Computed values

Q: What does r²SCAN give for Y$_2$MnRu$_3$ (space group R$\bar{3}$m)?
A: The real permittivity ε′ at 633 nm is -7.6 and the optical dielectric constant (imaginary part, 633 nm) is 27.

Q: What does r²SCAN give for Ba3Mg2In7 (space group R-3m)?
A: The real permittivity ε′ at 633 nm is -10 and the optical dielectric constant (imaginary part, 633 nm) is 20.

Task: estimate the r²SCAN result for CaAl$_7$ (space group Fm$\bar{3}$m).
Answer: real permittivity ε′ at 633 nm -38 and optical dielectric constant (imaginary part, 633 nm) 34

Task: estimate the r²SCAN result for Rh$_2$HfGe (space group Cmcm).
Answer: real permittivity ε′ at 633 nm 7.3 and optical dielectric constant (imaginary part, 633 nm) 17

Task: estimate the r²SCAN result for PrRe$_2$ (space group P6$_3$/mmc).
Answer: real permittivity ε′ at 633 nm -4.6 and optical dielectric constant (imaginary part, 633 nm) 29

Q: What does r2SCAN+U give for SrMn$_7$O$_{12}$ (space group Im$\bar{3}$)?
A: The real permittivity ε′ at 633 nm is 2.6 and the optical dielectric constant (imaginary part, 633 nm) is 3.5.

Q: What does r²SCAN give for In$_2$Sn (space group I4/mmm)?
A: The real permittivity ε′ at 633 nm is -42 and the optical dielectric constant (imaginary part, 633 nm) is 19.

Q: What does r²SCAN give for Zn$_4$InSn (space group F$\bar{4}$3m)?
A: The real permittivity ε′ at 633 nm is -50 and the optical dielectric constant (imaginary part, 633 nm) is 13.

Q: What does r²SCAN give for Au2ZnSn2 (space group P21/m)?
A: The real permittivity ε′ at 633 nm is -26 and the optical dielectric constant (imaginary part, 633 nm) is 18.

Q: What does r²SCAN give for CaPt$_2$Al$_3$ (space group P6/mmm)?
A: The real permittivity ε′ at 633 nm is -14 and the optical dielectric constant (imaginary part, 633 nm) is 9.8.

Task: estimate the r²SCAN result for BaCu8P4 (space group I4/m).
Answer: real permittivity ε′ at 633 nm 6.7 and optical dielectric constant (imaginary part, 633 nm) 11

Task: estimate the r²SCAN result for CsCl-type CaHg (space group Pm-3m).
Answer: real permittivity ε′ at 633 nm -11 and optical dielectric constant (imaginary part, 633 nm) 6.4